DFT results

compound	space group	theory	elastic shear modulus [GPa]	tensile modulus [GPa]	ν	crystal density [g/cm3]	bulk modulus −V(∂P/∂V) [GPa]	universal anisotropy
CaMg6Ga2	P4/mmm	DFT (r2SCAN)	25.9	64.7	0.25	2.65	43.3	0.50